{"formula": "AgS4SiY", "sg": "P2_1/m", "xc": "r²SCAN shifted to the HSE06 gap", "onset of direct absorption at 1 per μm [eV]": 3.35, "calculated onset above band gap [eV]": 0.47, "onset of direct absorption at 10 per μm [eV]": 3.98, "direct absorption at 589 nm [per μm]": 0.00, "efficiency of an ideal solar cell 0.5 μm thick by direct absorption [%]": 1.9}